Simulation summary

Crystal & Symmetry & Functional & Result \\
\hline
Co2PdNi4 intermetallic & C2/m, no. 12 & DFT-PBE & volume of the unit cell (Z = 2) 163.3 Å³ \\
Ag2Sr2AsPO8 & Amm2, no. 38 & Hartree-Fock & volume of the unit cell (28 atoms) 433.0 Å³ \\